Calculations on TbCeK2Te4 (space group P2/m) with r2SCAN+rVV10 yield a magnitude of the Ce spin magnetic moment with spin-orbit coupling, excluding Tb 4f moments of 1.03 Bohr magnetons.